Simulation summary

Within SevenNet-0 (machine-learned potential), KRbCu2C4 (P4/mmm) is found to have a cell volume V of 391.5 Å³ and a number of formula units Z of 2.
HfHg (P4/mmm) was studied in r2SCAN, where its volume of the conventional unit cell (Z = 1) equals 41.38 Å³.
NbPt2SSe5 (P3m1) was studied in r2SCAN+rVV10, where its volume of the conventional unit cell (9 atoms) equals 195.1 Å³.
Al4NPAs2 (P-42m) was studied in HSE06, where its unit cell volume equals 147.1 Å³ and its number of atoms in the cell equals 8.
Within PET-OMat-S (machine-learned potential), C15 TiCo2 (Fd-3m) is found to have a unit-cell volume of 293.6 Å³ and a number of atoms in the cell of 24.
Cu2MgSiSe4 (P-3m1) was studied in MACE-MPA-0 (machine-learned potential), where its cell volume equals 190.5 Å³ and its number of atoms in the cell equals 8.
TaWSe8 (P422) was studied in LDA, where its unit cell volume equals 213.3 Å³, its number of formula units Z equals 1 and its volume per atom equals 21.33 Å³.
Within PBEsol, Au2AgSn (P-6m2) is found to have a volume of the unit cell of 84.90 Å³ and a number of atoms in the cell of 4.
Pd2CuAl (I4/mmm) was studied in PET-OMat-S (machine-learned potential), where its unit cell volume equals 111.5 Å³ and its number of formula units Z equals 2.
Within r2SCAN+rVV10, Pt2Se (P4/nmm) is found to have a conventional cell volume of 106.2 Å³ and a number of formula units Z of 2.
RuCo2Ga3 (P4/mmm) was studied in PBEsol, where its unit-cell volume equals 72.79 Å³ and its number of formula units Z equals 1.
Within r2SCAN+rVV10, Ta2Pt3S8 (Pbam) is found to have a unit cell volume of 515.3 Å³, a number of formula units Z of 2 and a volume per atom of 19.82 Å³.
TaIrZn2 (F-43m) was studied in r2SCAN, where its unit cell volume equals 236.2 Å³, its number of formula units Z equals 4 and its volume per atom equals 14.77 Å³.
MoTiC2 (P3m1) was studied in r2SCAN, where its conventional cell volume (8 atoms) equals 94.34 Å³ and its volume per atom equals 11.79 Å³.
Within r2SCAN, Ta2HfSi6 (C222) is found to have a cell volume (Z = 2) of 267.7 Å³ and a volume per atom of 14.87 Å³.
Within r2SCAN, Sn3PO4F3 (R3) is found to have a cell volume V (hexagonal axes) of 574.5 Å³ and a number of formula units Z of 3.